* Cu2InBS4 in I-42m: r2SCAN, harmonic, at constant volume isochoric heat capacity at 298 K from r2SCAN harmonic lattice dynamics 169.6 J/(mol K)
* calcium scandium oxide (CaSc2O4) in Pnma, #62: first-order quasi-harmonic phonons in HSE06 (with r2SCAN's k-mesh correction) HSE06-calculated bulk modulus in the Reuss approximation at T = 300 K 149.7 GPa, mean linear thermal expansion coefficient from 300 to 1000 K calculated with HSE06 11.75 ppm/°C, average linear thermal expansion coefficient at 300 K (HSE06) 10.3 ppm/°C, average Grüneisen parameter at 300 K (HSE06) 1.70, specific heat at constant pressure at 300 K calculated with HSE06 139.3 J/(mol K), rate of pressure rise with temperature at constant volume (HSE06, 300 K) 4.69 MPa/K
* TmYb2(BO3)2 in C2/m, #12: r²SCAN energy above the ground-state hull 198 meV per atom, N(EF) 0.17 per eV per atom, bare Sommerfeld coefficient 4.5 mJ/(mol K²), theoretical density 8.52 g/cc, total magnetization excluding the 4f moments of thulium 0.00 μB per formula unit, ΔEf with SOC -2.998 eV/atom
* Mg2Tc in P4/nmm, #129: r2SCAN, harmonic upper-to-lower edge frequency ratio of the lowest phonon band gap (r2SCAN, 1 if no gap) 1, zero-point vibrational energy (ZPVE) from the r2SCAN meta-GGA 38.8 meV per atom, entropy of lattice vibrations at 298 K at the r2SCAN level 81.9 J/(mol K)